{"formula": "Nd2O2(O2)", "sg": "C2/m, #12", "xc": "PBEsol, with HSE06's band energies", "acoustic-mode share of the resistance to electron transport, to the nearest 5 percent [%]": 5, "electron transport relaxation time τe [fs]": 13, "μe (best axis, full e–ph matrix elements) [cm²/Vs]": 35, "magnitude of the thermoelectric power α for electron doping of 10¹⁸ cm⁻³ within that model [μV/K]": 480, "n-type density-of-states effective mass from HSE06 bands [m₀]": 1.45, "electron weighted mobility μw (mobility × DOS mass^(3/2)) [cm²/Vs]": 48}